DFT results

crystal, space group, theory, result
BaCa2Zn, P4/mmm, r²SCAN, unscreened Drude plasma frequency ħω_p 2.97 eV; minimum unscreened plasma energy over polarizations 1.34 eV; position of the lowest plasmon resonance 8.31 eV; LSPR quality factor −ε′/ε″ (λ = 633 nm) 0.55; solar-weighted absorptance of an optically thick sample 37 %; luminous transmittance of a 10 nm thick film 43 %
Y2AuZn3Ga4, P-4m2, r²SCAN, unscreened Drude plasma frequency ħω_p 4.98 eV; minimum unscreened plasma energy over polarizations 4.65 eV; position of the lowest plasmon resonance 13.72 eV; LSPR quality factor −ε′/ε″ (λ = 633 nm) 0.14; solar-weighted absorptance of an optically thick sample 39 %; luminous transmittance of a 10 nm thick film 20 %
TaNi2Sb2, Pnma, r2SCAN+rVV10, unscreened Drude plasma frequency ħω_p 4.00 eV; minimum unscreened plasma energy over polarizations 1.04 eV; position of the lowest plasmon resonance 17.13 eV; solar-weighted absorptance of an optically thick sample 48 %; luminous transmittance of a 10 nm thick film 21 %; spectral width of the indefinite-permittivity range 0.14 eV
PrAsSe, P4/nmm, r²SCAN, unscreened Drude plasma frequency ħω_p 4.74 eV; minimum unscreened plasma energy over polarizations 0.56 eV; position of the lowest plasmon resonance 2.34 eV; optical transparency window width ΔE above the plasmon 0.00 eV; LSPR quality factor −ε′/ε″ (λ = 633 nm) 0.01; solar-weighted absorptance of an optically thick sample 48 %